Computed values

Calculations on Ge2IrSi21O48 (C2) with r2SCAN yield a compression modulus of 42 GPa.
With r2SCAN, we obtain for Rb2Sr2C3O9 (I2_13) a compression modulus of 46 GPa.
Calculations on Cr2Pt8P (P4/mmm) with r2SCAN yield a compression modulus of 234 GPa.
Calculations on Hf2ZrMo (P4/mmm) with r2SCAN yield a compression modulus of 116 GPa.
Calculations on LaRuGeN (P4/nmm) with r2SCAN yield a compression modulus of 143 GPa.
Calculations on NiPdCo4 (Amm2) with PET-OMat-S (machine-learned potential) yield a compression modulus of 175 GPa.
With r2SCAN+rVV10, we obtain for Sb2Te5 (C2/m) a compression modulus of 10 GPa.
With r2SCAN, we obtain for Ca2Cu3ZnGa4 (P-4m2) a compression modulus of 77 GPa.